* C1 Ga3 N3 Si1 (Pm), temp. 600 K: DFT (r2SCAN) lattice thermal conductivity within one 100 nm grain (a) 15 W/(m K), lattice thermal conductivity within one 100 nm grain (b) 26 W/(m K), lattice thermal conductivity within one 100 nm grain (c) 17 W/(m K)
* Ca2 N1 P1 Zn1 (P2_1/m), temp. 300 K: DFT (r2SCAN) lattice thermal conductivity within one 100 nm grain (a) 3.4 W/(m K), lattice thermal conductivity within one 100 nm grain (b) 4.7 W/(m K), lattice thermal conductivity within one 100 nm grain (c) 2.2 W/(m K)
* Au2 F8 Sr1 (I422), temp. 300 K: DFT (r2SCAN) lattice thermal conductivity within one 100 nm grain (a) 0.98 W/(m K), lattice thermal conductivity within one 100 nm grain (b) 0.98 W/(m K), lattice thermal conductivity within one 100 nm grain (c) 1.4 W/(m K)
* calcium pyroniobate (C2/m), temp. 300 K: DFT (r2SCAN) lattice thermal conductivity within one 100 nm grain (a) 4.3 W/(m K), lattice thermal conductivity within one 100 nm grain (b) 2.9 W/(m K), lattice thermal conductivity within one 100 nm grain (c) 3.4 W/(m K)